With r2SCAN+SOC, we obtain for YCoOs (Imma) a Co orbital magnetic moment (spin quantization axis along a) of 0.110 μB and a m_orb(Co) for M ∥ b of 0.108 μB.